DFT results

r2SCAN meta-GGA gives Bi2ScO4Cl (space group P4/mmm) an absolute value of eQV_zz/h at the scandium nucleus of 0.385 MHz, a position of the highest-frequency peak in the scandium NQR spectrum of 0.082 MHz, a Vzz at the O nucleus of -4.56 ×10²¹ V/m², an asymmetry parameter of the electric field gradient at O of 0.99, an absolute value of eQV_zz/h at the oxygen nucleus of 2.82 MHz and a position of the highest-frequency peak in the oxygen NQR spectrum of 0.748 MHz. HSE06 hybrid DFT gives a Li_{Sr} center in Sr2CaP2 (space group Ibam) a (−/+) level relative to the valence band maximum of 0.50 eV and a (−/+) level's depth below the conduction band minimum of 1.46 eV. r2SCAN meta-GGA predicts that MgCr2C (space group P63/mmc) has a magnetic moment of 0.00 μ_B/atom. r2SCAN shifted to the HSE06 gap gives RaCa2MgSi2O8 (space group P-3) an ordinary refractive index at 589 nm of 1.76 and a refractive index n in the crystallographic c direction at λ = 589 nm of 1.79. r2SCAN meta-GGA gives BaPdAl (space group Pbcm) a mean atoms-in-molecules (AIM) charge on Ba of 1.05 e, a mean atoms-in-molecules (AIM) charge on Pd of -1.99 e and a mean atoms-in-molecules (AIM) charge on Al of 0.93 e. r2SCAN+rVV10 predicts that HgNbBr6 (space group C2/m) has a CBM effective mass of 3.00 m_e. r2SCAN+SOC predicts that Pd3CuZn(001) (space group Cmcm) (8.1 Å slab) has a computed energy band gap of 0.00 eV. r2SCAN meta-GGA predicts that CeRu2B2 (space group Fddd) has a Re εr at 633 nm wavelength of 6.3 and an imaginary part of the dielectric function at 633 nm of 24. r2SCAN meta-GGA gives BaSrGe (space group Pnma) a Pugh's ratio B/G of 1.74, a speed of sound (longitudinal) of 3.32 km s⁻¹, a speed of sound (transverse waves) of 1.90 km s⁻¹, an average sound velocity of 2.11 km s⁻¹, a Debye temperature (ΘD) of 189 K and a minimum lattice thermal conductivity κ_min of 0.36 W m⁻¹ K⁻¹. r2SCAN meta-GGA gives ScNbRu2 (space group Fm-3m) a formation energy from the elements of -0.59 eV/atom. DFT (PBEsol) predicts that Ta2Cd (space group I4/mmm) has a density of states N(E) averaged over approximately EF ± 0.2 eV of 1.117 states/eV per atom, a ⟨vF⟩ of 3.142 10⁵ m/s, an elastic stiffness constant C11 of 185.7 GPa, an elastic stiffness constant C12 of 195.0 GPa, an elastic stiffness constant C13 of 116.7 GPa and an elastic stiffness constant C33 of 181.6 GPa. r2SCAN meta-GGA predicts that Ba4Sr2Pd (space group C2/m) has a shear modulus of elasticity of 6.2 GPa, a Young's modulus of 15.5 GPa, a Poisson's ratio of 0.26, a calculated density of 3.54 g/cm³, a bulk modulus of 10.6 GPa and an elastic anisotropy index Aᵁ of 0.84. r2SCAN meta-GGA predicts that amorphous SiO2/largely crystalline HfO2 with a layer of Al-Eu oxide containing 75% Al and 25% Eu (remark: a learned potential made the glass) has a ΔVt of 0.061 V, an added thickness of 2.113 Å and a relative energy per cation (crystalline oxide = 0) of 0.254 eV. r2SCAN+U, scaled to measurement predicts that RbCdBr3 (space group Pnma) has a photoluminescence (PL) emission energy of divalent manganese from r2SCAN with a Hubbard U correction of 1.98 eV. r2SCAN+rVV10 and r2SCAN predicts that La2Se2S (space group Cmc21) has a Fröhlich polaron constant α of conduction electrons of 1.32, an electron polaron binding energy of 35 meV, an effective mass of the electron polaron of 0.59 m_e, an αh of 1.81, an E_bind of the hole polaron of 48 meV and a polaron-renormalized hole effective mass of 1.1 m_e. r2SCAN+U gives Sr6CoRu2O12 (space group C2/m) (calculated at 600 K) a frequency at which the normalised accumulated lattice thermal conductivity reaches 50% of 54 1/cm and a frequency at which the normalised accumulated lattice thermal conductivity reaches 90% of 397 1/cm. r2SCAN meta-GGA gives a Pt_{Ca}^{0} center (20-fold site) in Ca3Pt7Al2 (space group C2/m) (36-atom cell, μi = μi(pure element)) a formation enthalpy of 2.34 eV. r2SCAN+U shifted to the HSE06 gap gives zircon-type USiO4 a n(0) of 1.89, an electronic dielectric constant of 3.57, an index of refraction at 589 nm of 1.92, a zero-frequency electronic birefringence Δn(0) of 0.038, a birefringence at a wavelength of 589 nm of 0.037 and an Abbe no. of 36. In experiments on USiO4 (I41/amd), the refractive index is 1.83 (coffinite, at 589 nm, average index, synthetic). r2SCAN+rVV10 with HSE06 band edges gives the MgAl2O4(111)/MgB9N(0001) heterojunction a hole barrier from MgAl2O4 into MgB9N of -3.38 eV and an electron barrier from MgB9N into MgAl2O4 of 1.53 eV. r2SCAN with HSE06 band edges predicts that Li on Cd's site in Mg2CdS3 (space group Fdd2) has a full width at half maximum of the emission band at 300 K for electron capture at charge 0 of 0.52 eV. r2SCAN+rVV10 predicts that a ScAlN2(010) [wurtzite (10-10)]/MnF2(100) stack has a work per unit area to separate the interface into two free surfaces of 2.57 J/m², a minimum interfacial distance of 2.07 Å and an interfacial dipole of -2.32 eV. r2SCAN+U gives Rb3Li2UBr9 (space group P-3m1) an average volume per atom of 33.8 Å³/atom. DFT (PBEsol) gives Sc2InAl2N5 (space group R3m) a softest optical mode frequency at q = 0 (negative if unstable) of 104.8 1/cm, a one-third of the trace of the high-frequency dielectric tensor of 8.388, an average lattice thermal conductivity at 300 K of 9.065 W m⁻¹ K⁻¹, a basal-plane (⊥ c) lattice thermal conductivity at T = 300 K of 10.25 W m⁻¹ K⁻¹, a c-axis lattice thermal conductivity at 300 K of 6.699 W m⁻¹ K⁻¹ and an isotropic average of the lattice thermal conductivity tensor at 300 K in the absence of isotopic disorder of 9.070 W m⁻¹ K⁻¹. r2SCAN meta-GGA gives Ni2Ga3 (space group P-3m1) a mean on-site force constant Φii of Ni of 139 N/m and a mean on-site force constant Φii of Ga of 129 N/m. r2SCAN+rVV10 predicts that CdPSe2S (space group C2/m) has a number of 4d electrons per cadmium atom in filled states of 10, a barycentre of the filled part of the Cd 4d band referenced to the valence band edge Ev of -8.15 eV, a number of 3p electrons per phosphorus atom in filled states of 3.0, a number of 4p electrons per selenium atom in filled states of 4.6, a barycentre of the filled part of the Se 4p band referenced to the valence band edge Ev of -2.43 eV and a number of 3p electrons per sulfur atom in filled states of 4.7. r2SCAN+rVV10 with HSE06 band edges gives the BaSe(100)/Y6WO12(01-12) heterojunction, coincidence cell 2 a hole barrier from BaSe into Y6WO12 of 1.99 eV and an electron barrier from Y6WO12 into BaSe of 0.237 eV. r2SCAN meta-GGA gives LaMg11Pd (space group C2/m) a number of 5d electrons per lanthanum atom in filled states of 3.2, a DOS-weighted average of E − EF over occupied La 5d states of -1.17 eV, a number of 4f electrons per lanthanum atom in filled states of 0.1, a DOS-weighted average of E − EF over occupied La 4f states of -0.91 eV, a number of 4d electrons per palladium atom in filled states of 9.7 and a DOS-weighted average of E − EF over occupied Pd 4d states of -3.04 eV. r2SCAN+SOC predicts that V2Pd8NiRu (space group C2/m) (+2.4% [010] uniaxial strain, lateral dimensions fixed) has a density of states N(E) averaged over approximately EF ± 0.4 eV of 1.092 states/eV per atom. HSE06 hybrid DFT predicts that Ba(NH3)2(BH4)2 (space group Pnc2) has a computed monolayer band gap of 6.58 eV. r2SCAN meta-GGA gives Na2HAt (space group P4/nmm) a Vzz at the H nucleus of -0.01 ×10²¹ V/m², an asymmetry parameter of the electric field gradient at H of 0.00, an absolute value of eQV_zz/h at the hydrogen nucleus of 0.0007 MHz, a position of the highest-frequency peak in the hydrogen NQR spectrum of 0.0005 MHz, a Vzz at the At nucleus of -4.83 ×10²¹ V/m² and an asymmetry parameter of the electric field gradient at At of 0.00. r2SCAN+U gives Mg6Ni5O12 (space group P31) a largest local moment of 1.66 μ_B, a volume magnetization μ0M of 0.00 T and an energy gain of the FM state over the most stable alternative spin configuration of -73 meV per magnetic atom. r2SCAN meta-GGA predicts that CdZnS2 (space group Pmc21) has a vibrational frequency with the highest IR intensity of 243 1/cm, an IIR of the strongest band of 345 km/mol, a ΣI_IR of 1096 km/mol and a highest polar LO phonon frequency of 333 1/cm.